Simulation summary

Calculations on ordered Mg0.5Zn0.5 (No. 51) with DFT (PBE) yield a cell volume (4 atoms) of 71.95 Å³. With r2SCAN+rVV10, we obtain for Sn3Bi2Te3 (No. 221) a unit cell volume of 254.6 Å³, a number of formula units Z of 1 and a volume per atom of 31.83 Å³. With DFT (r2SCAN), we obtain for ZnLiNa2Cl5 (No. 36) a cell volume (Z = 4) of 779.8 Å³ and a volume per atom of 21.66 Å³. With DFT (r2SCAN), we obtain for Mn (Im-3m) a cell volume V of 29.84 Å³, a number of atoms in the cell of 2 and a volume per atom of 14.92 Å³. Calculations on IrCoBaO6 (No. 149) with DFT (PBEsol) yield a unit cell volume (9 atoms) of 124.0 Å³. With DFT (r2SCAN), we obtain for PtRh2Sc (No. 123) a cell volume V (Z = 1) of 60.33 Å³. With DFT (r2SCAN), we obtain for BaCu2O5As (No. 19) a cell volume V (36 atoms) of 514.1 Å³ and a volume per atom of 14.28 Å³. Calculations on Re3TaTi (No. 42) with DFT (r2SCAN) yield a unit cell volume (Z = 4) of 309.2 Å³. Calculations on ZrLu3P4 (No. 221) with DFT (PBEsol) yield a volume of the unit cell (Z = 1) of 155.6 Å³. Calculations on IrIn (Pm-3m) with hybrid DFT (HSE06) yield a cell volume (Z = 1) of 33.28 Å³. Calculations on GeC (No. 156) with DFT (r2SCAN) yield a cell volume V of 119.1 Å³ and a number of atoms in the cell of 10. Calculations on Fe5VTa2B2 (No. 127) with DFT (r2SCAN) yield a cell volume of 217.8 Å³ and a number of atoms in the cell of 20. With hybrid DFT (HSE06), we obtain for SnGa4Sb2Te (No. 121) a unit cell volume of 471.5 Å³ and a number of atoms in the cell of 16. With DFT (PBEsol), we obtain for Mo2Ga2C (P63/mmc) a unit-cell volume of 141.5 Å³, a number of formula units Z of 2 and a volume per atom of 14.15 Å³. Calculations on Pb4SSe3 (No. 123) with PET-OMAD-S (machine-learned potential) yield a unit-cell volume of 222.2 Å³ and a number of formula units Z of 1. Calculations on ScNb3Zr2 (P-62m) with DFT (r2SCAN) yield a cell volume of 124.0 Å³, a number of atoms in the cell of 6 and a volume per atom of 20.67 Å³. Calculations on NaRa2ReO6 (Fm-3m) with DFT (r2SCAN) yield a cell volume V (40 atoms) of 600.7 Å³. Calculations on LiVO2 (P-1) with r2SCAN+U yield a cell volume V (Z = 3) of 109.3 Å³. With DFT (PBE), we obtain for CSiO4 (No. 216) a volume of the conventional unit cell of 324.7 Å³ and a number of formula units Z of 4. With rigid-ion Morse (force field), we obtain for cubic SrTiO3 (Pm-3m) a unit cell volume of 60.36 Å³ and a number of atoms in the cell of 5. Calculations on rutile HfO2 (No. 136) with DFT (r2SCAN) yield a cell volume of 75.18 Å³ and a number of atoms in the cell of 6. With DFT (PBEsol), we obtain for AlCuAgTi (No. 99) a volume of the unit cell of 58.88 Å³, a number of atoms in the cell of 4 and a volume per atom of 14.72 Å³. With r2SCAN+rVV10, we obtain for RbAcS2 (R-3m) a conventional cell volume (hexagonal axes, Z = 3) of 389.8 Å³ and a volume per atom of 32.48 Å³. With DFT (r2SCAN), we obtain for Al3B3Sb4As2 (No. 156) a unit cell volume (Z = 1) of 262.0 Å³ and a volume per atom of 21.83 Å³. With DFT (PBE), we obtain for Ti5Sb3 (No. 193) a volume of the conventional unit cell (Z = 2) of 306.1 Å³ and a volume per atom of 19.13 Å³. Calculations on NaCsF2 (No. 166) with DFT (PBE) yield a cell volume (hexagonal axes) of 241.4 Å³, a number of formula units Z of 3 and a volume per atom of 20.11 Å³. With DFT (PBE), we obtain for ordered CdS0.5Se0.5 (No. 123) a unit cell volume (4 atoms) of 89.27 Å³. Calculations on Cs2IBr (P4/mmm) with DFT (PBE) yield a conventional cell volume of 185.7 Å³, a number of atoms in the cell of 4 and a volume per atom of 46.44 Å³. Calculations on Ti3Sr2O8 (No. 65) with DFT (r2SCAN) yield a volume of the conventional unit cell of 303.4 Å³, a number of atoms in the cell of 26 and a volume per atom of 11.67 Å³. Calculations on TiMn2S6 (No. 12) with r2SCAN+rVV10 yield a unit cell volume (Z = 2) of 340.9 Å³. Calculations on MgRhAs (P63/mmc) with DFT (r2SCAN) yield a unit cell volume (6 atoms) of 95.94 Å³. With DFT (r2SCAN), we obtain for HgTa3 (No. 129) a unit cell volume (Z = 2) of 150.4 Å³.